Compound & Symmetry & Method & BSE refractive index at 589 nm \\
\hline
monoclinic Li$_{3}$GaH$_{6}$ & C2/m & HSE06+BSE & 2.362 \\
cubic BaMgYTaO$_{6}$ & F$\bar{4}$3m & HSE06+BSE & 2.294 \\